Computed values

Crystal	Space group	System	Functional	Volume per atom [A^3/atom]
rhombohedral Li5Nb5Rh5Tl2In3	R3m, No. 160	-	r2SCAN+rVV10	16
rhombohedral ordered Cd0.5Hg0.5S	R-3m, No. 166	-	SG4	26
TaCo4Au	F-43m	-	MACE-MPA-0 (machine-learned potential)	13
monoclinic W2Ru3Ni	Cm, No. 8	-2.4% biaxial strain in the (100) plane	PBEsol	14
hexagonal La2Ni12P7	P-6, No. 174	-	r2SCAN	13
Sr4CaTe5	R-3m	-	r2SCAN	37
orthorhombic Ba2RhIrIn4	Amm2, No. 38	-	r2SCAN	26
orthorhombic SrYCr2O8	F222, No. 22	-	r2SCAN+U	14
orthorhombic TaVAl	Imma, No. 74	-	optPBE-vdW	16
rhombohedral Rb8Sr6Lu6SnTe7O42	R-3, No. 148	-	r2SCAN	14
tetragonal Cu3SiTe	I4/mmm, No. 139	-	r2SCAN+rVV10	17
tetragonal Cs4BiSbCl12	I4_1/amd, No. 141	-	r2SCAN+rVV10	31